First-principles data

Task: estimate the r²SCAN+U result for Na2FeF5 (C2/c).
Answer: S_vib at 50 K 16.8 J/(mol K), S_vib at 100 K 58.4 J/(mol K), S_vib at 200 K 140.8 J/(mol K), S_vib at 298 K 204.8 J/(mol K), S_vib at 600 K 332.8 J/(mol K) and S_vib at 1000 K 432.0 J/(mol K)

Task: estimate the DFT (r2SCAN) result for orthorhombic Bi₆Ca₄O₁₃ (Amm2, #38).
Answer: S_vib at 50 K 71 J/(mol K), S_vib at 100 K 196 J/(mol K), S_vib at 200 K 430 J/(mol K), S_vib at 298 K 612 J/(mol K), S_vib at 600 K 978 J/(mol K) and S_vib at 1000 K 1263 J/(mol K)
Experiment gives it a standard entropy of 574.1 J/(mol K) (298.15 K, low-temperature heat capacity).

Task: estimate the PBEsol+DMFT result for orthorhombic Pd₄PtMg(010) (Cmmm, #65) (film 17.4 angstroms in thickness).
Answer: Sommerfeld coefficient γ 13.536 mJ/(mol K²)

Task: estimate the r²SCAN, harmonic result for hexagonal Ga₂Co₃Er (P6/mmm, #191).
Answer: upper-to-lower edge frequency ratio of the lowest phonon band gap (r2SCAN, 1 if no gap) 1, DFT-r2SCAN zero point energy 30.8 meV atom⁻¹ and r2SCAN vibrational entropy at 298 K 201.6 J/(mol K)

Q: What does r²SCAN+U give for NdMn2O5 (Pbam)?
A: The S_vib at 50 K is 5.6 J/(mol K), the S_vib at 100 K is 26.4 J/(mol K), the S_vib at 200 K is 81.6 J/(mol K), the S_vib at 298 K is 134.4 J/(mol K), the S_vib at 600 K is 252.8 J/(mol K) and the S_vib at 1000 K is 349.6 J/(mol K).

Task: estimate the r²SCAN+rVV10 result for monoclinic Ag₂Br₃Cl₆ (C2/c, #15).
Answer: energy above the convex hull 31 meV atom⁻¹, atomisation energy per atom 2.03 eV per atom, D(E_F) 0.49 per eV per atom, bare linear specific-heat coefficient γ_b 12.8 mJ/(mol K²) and theoretical density 3.80 g cm⁻³

Task: estimate the DFT (r2SCAN) result for HfNiAuAl (P-3m1).
Answer: energy above the convex hull 34 meV atom⁻¹, atomisation energy per atom 5.12 eV per atom, D(E_F) 0.43 per eV per atom, bare linear specific-heat coefficient γ_b 4.08 mJ/(mol K²), theoretical density 11.79 g cm⁻³ and formation energy E_f calculated with spin–orbit coupling (SOC) -0.636 eV per atom

Q: What does DFT (r2SCAN) give for tetragonal NiMg₂LaCa (P4/mmm, #123)?
A: The energy above the convex hull is 56 meV atom⁻¹, the atomisation energy per atom is 2.95 eV per atom, the D(E_F) is 0.51 per eV per atom, the bare linear specific-heat coefficient γ_b is 6.00 mJ/(mol K²) and the theoretical density is 3.47 g cm⁻³.

Task: estimate the DFT (r2SCAN) result for rhombohedral RhPd₃Te₆ (R3, #146).
Answer: energy above the convex hull 65 meV atom⁻¹, atomisation energy per atom 3.46 eV per atom, D(E_F) 0.56 per eV per atom, bare linear specific-heat coefficient γ_b 13.1 mJ/(mol K²), theoretical density 8.05 g cm⁻³ and formation energy E_f calculated with spin–orbit coupling (SOC) -0.324 eV per atom

Task: estimate the DFT (r2SCAN) result for cubic AgLaCaGe (F4̄3m, #216).
Answer: energy above the convex hull 65 meV atom⁻¹, atomisation energy per atom 3.79 eV per atom, D(E_F) 0.30 per eV per atom, bare linear specific-heat coefficient γ_b 2.80 mJ/(mol K²) and theoretical density 5.81 g cm⁻³

Q: What does r²SCAN+rVV10 give for monoclinic GdNO₅H₂ (P2₁, #4)?
A: The S_vib at 50 K is 11.7 J/(mol K), the S_vib at 100 K is 39.6 J/(mol K), the S_vib at 200 K is 96.3 J/(mol K), the S_vib at 298 K is 144.0 J/(mol K), the S_vib at 600 K is 254.7 J/(mol K) and the S_vib at 1000 K is 351.0 J/(mol K).

Task: estimate the DFT (r2SCAN) result for CaMn2PN (Cmcm).
Answer: S_vib at 50 K 4.5 J/(mol K), S_vib at 100 K 26.0 J/(mol K), S_vib at 200 K 76.0 J/(mol K), S_vib at 298 K 116.0 J/(mol K), S_vib at 600 K 195.5 J/(mol K) and S_vib at 1000 K 257.5 J/(mol K)